* tetragonal calcium molybdate (112) deposited on hexagonal cadmium selenide (10-10), lattice match 2: r2SCAN+rVV10 work of separation 0.607 J/m², d_min (film–substrate) 2.31 angstrom, interface dipole barrier -0.141 eV